DFT results

compound, symmetry, system, theory, result
SrHOCl, P63mc, +1.5% biaxial strain in the (11-20) plane, MS-PBEl, ΔE vs. the undeformed cell 1.216 meV/atom; average in-plane stress (σxx + σyy)/2 (tensile > 0) 0.812 GPa
Tl2WBr6, Fm-3m, -1% biaxial strain in the (111) plane, PET-OMat-S (machine-learned potential), ΔE vs. the undeformed cell -0.764 meV/atom; average in-plane stress (σxx + σyy)/2 (tensile > 0) -0.326 GPa
BaSr2Ti3O9, P-3m1, +1.6% uniaxial strain along [11-20], SevenNet-0 (machine-learned potential), ΔE vs. the undeformed cell 2.444 meV/atom; axial stress under uniaxial loading (tensile positive) 3.888 GPa
AlIn2P2As, I-4m2, "+1.6% biaxial strain in the (001) plane, other dimensions held", LDA, ΔE vs. the undeformed cell 6.051 meV/atom; average in-plane stress (σxx + σyy)/2 (tensile > 0) 2.409 GPa
Zn3Hg4Se2Te5, R3m, +1.5% shear strain between [1-100] and [0001], Stillinger-Weber (force field), ΔE vs. the undeformed cell 0.348 meV/atom; tangential stress 0.249 GPa